{"formula": "PdGaS3", "sg": "Pnnm", "xc": "r2SCAN+rVV10", "volume of the conventional unit cell (20 atoms) [Å³]": 438.6}
{"formula": "MgCdMn4Te6", "sg": "P3m1", "xc": "SevenNet-0 (machine-learned potential)", "remark": "not the ground state", "volume of the conventional unit cell [Å³]": 399.7, "number of atoms in the cell": 12}
{"formula": "Ba2PdNiSb2", "sg": "P-6m2", "xc": "hybrid DFT (HSE06)", "volume of the conventional unit cell (6 atoms) [Å³]": 175.7}
{"formula": "AuInS2", "sg": "R-3m", "xc": "DFT (PBEsol)", "volume of the conventional unit cell (hexagonal axes, 12 atoms) [Å³]": 281.2}
{"formula": "Cr6PdGa", "sg": "Pm-3", "xc": "DFT (PBEsol)", "volume of the conventional unit cell [Å³]": 95.18, "number of formula units Z": 1}
{"formula": "Mn2NiGaN", "sg": "P4/mmm", "xc": "PET-OMat-S (machine-learned potential)", "volume of the conventional unit cell (Z = 1) [Å³]": 54.85, "volume per atom [Å³]": 10.97}
{"formula": "K2ZnSiTe4", "sg": "I-42m", "xc": "DFT-LDA", "volume of the conventional unit cell [Å³]": 468.0, "number of formula units Z": 2}
{"formula": "Mg4Pt15Zn", "sg": "P4/mmm", "xc": "DFT (r2SCAN)", "volume of the conventional unit cell [Å³]": 301.6, "number of formula units Z": 1}
{"formula": "AlB2-type zirconium boride", "sg": "P6/mmm", "xc": "DFT (r2SCAN)", "volume of the conventional unit cell [Å³]": 30.85, "number of formula units Z": 1}
{"formula": "InGa3PSb2As", "sg": "Pmm2", "xc": "hybrid DFT (HSE06)", "volume of the conventional unit cell [Å³]": 212.1, "number of formula units Z": 1}
{"formula": "NaCdI3", "sg": "R-3", "xc": "DFT (r2SCAN)", "volume of the conventional unit cell (hexagonal axes) [Å³]": 1101, "number of atoms in the cell": 30}
{"formula": "CsRbAgBi", "sg": "P21/m", "xc": "hybrid DFT (HSE06)", "volume of the conventional unit cell (8 atoms) [Å³]": 343.1}
{"formula": "Cs2Mg2(SO4)3", "sg": "P3", "xc": "DFT (r2SCAN)", "volume of the conventional unit cell [Å³]": 315.2, "number of atoms in the cell": 19}
{"formula": "Rb2Se5", "sg": "C2/m", "xc": "WC", "volume of the conventional unit cell (Z = 2) [Å³]": 427.4}
{"formula": "In2O", "sg": "Pn-3m", "xc": "PET-OMat-S (machine-learned potential)", "volume of the conventional unit cell (6 atoms) [Å³]": 136.7, "volume per atom [Å³]": 22.79}
{"formula": "Sc4C2SbTe", "sg": "P-6m2", "xc": "DFT (r2SCAN)", "volume of the conventional unit cell [Å³]": 145.0, "number of atoms in the cell": 8, "volume per atom [Å³]": 18.12}